Calculations on orthorhombic C7H9N (space group Fdd2) with HSE06+BSE yield a binding energy of the lowest direct exciton of 2.748 eV, an energy of the lowest bright exciton of 3.810 eV and a refractive index at 589 nm with excitons of 1.756. With r²SCAN+rVV10, we obtain for monoclinic ZrPb3Li2Se6 (space group C2/m) an electrons per atom (filled shells, Pb 6s) of 1.9, a band centre from the valence band top (filled shells, Pb 6s) of -7.83 eV, an electrons per atom (filled shells, Pb 6p) of 1.6, an electrons per atom (filled shells, Zr 4d) of 2.6, an electrons per atom (filled shells, Se 4p) of 4.7 and a band centre from the valence band top (filled shells, Se 4p) of -2.93 eV. With HSE, we obtain for orthorhombic AlCaNO (space group Pca21) a volume of 13.2 Å³/atom. With HSE, we obtain for tetragonal CoCd4 (space group I4/m) a calculated band gap of 0.00 eV. Calculations on MgZrSb (space group P4/nmm) with r²SCAN yield an electrons outside the atoms per formula unit of 0.06. With GGA-PBEsol, we obtain for Al7Mn2 (space group C2/m) a volume of 14.0 Å³/atom. With r²SCAN, we obtain for tetragonal AlGaPSb (space group P-4m2) a transverse speed of sound in a polycrystal of 3.152 km/s and an elastic Debye temperature of 358.6 K. Calculations on monoclinic AgKCsP (space group P21/m) with r²SCAN+rVV10 yield an energy above hull of 9 meV/atom, a cohesive energy of 2.53 eV/atom and a density of 4.21 g/cm³.